Computed values

| crystal | symmetry | method | result |
|---|---|---|---|
| CaBa | Pm-3m | GGA-PBE | volume of the conventional unit cell (2 atoms) 105.4 Å³; volume per atom 52.72 Å³ |
| WNb₂O₈ | Cm | GGA-PBEsol | volume of the conventional unit cell (Z = 2) 305.6 Å³; volume per atom 13.89 Å³ |
| Cu₃CsS₂ | P-3m1 | r2SCAN+rVV10 | volume of the conventional unit cell 157.2 Å³; number of atoms in the cell 6; volume per atom 26.20 Å³ |
| In₃CdBa | I-4m2 | r²SCAN | volume of the conventional unit cell 294.3 Å³; number of atoms in the cell 10 |
| η-Ni₃Mo₃C | - | GGA-PBE | volume of the conventional unit cell (Z = 16) 1346 Å³; volume per atom 12.02 Å³ |
| GaHgInF₆ | P312 | r²SCAN | volume of the conventional unit cell (Z = 1) 152.4 Å³; volume per atom 16.93 Å³ |
| GaIr₂Hf | I4/mmm | GGA-PBEsol | volume of the conventional unit cell 123.0 Å³; number of formula units Z 2; volume per atom 15.38 Å³ |
| Al₂IrCr₂B₂ | Cmmm | r²SCAN | volume of the conventional unit cell 146.6 Å³; number of atoms in the cell 14; volume per atom 10.47 Å³ |
| GaInSeTe | Amm2 | GGA-PBE | volume of the conventional unit cell 927.3 Å³; number of formula units Z 8; volume per atom 28.98 Å³ |
| Ru₃Nb₂Ti | P4/mmm | r²SCAN | volume of the conventional unit cell (6 atoms) 91.77 Å³ |
| HfSn2SiO8 | Pmmn | HSE | volume of the conventional unit cell 263.2 Å³; number of formula units Z 2 |
| Ga4Te3S | P3m1 | PET-OMat-S+D3(BJ) (machine-learned potential) | volume of the conventional unit cell 222.3 Å³; number of formula units Z 1 |
| GeSi3 | Fmm2 | PET-OMat-S (machine-learned potential) | volume of the conventional unit cell 357.1 Å³; number of formula units Z 4 |
| SnZn4Se2Te3 | R3m | PET-OMAD-S (machine-learned potential) | volume of the conventional unit cell (hexagonal axes, 30 atoms) 747.2 Å³ |
| BiAsTe₂ | P3m1 | MACE-MPA-0+D3(BJ) (machine-learned potential) | volume of the conventional unit cell 356.8 Å³; number of atoms in the cell 12; volume per atom 29.74 Å³ |
| ZnAg₃ | Pm-3m | PET-MAD-S 1.6 (machine-learned potential) | volume of the conventional unit cell 66.14 Å³; number of formula units Z 1; volume per atom 16.53 Å³ |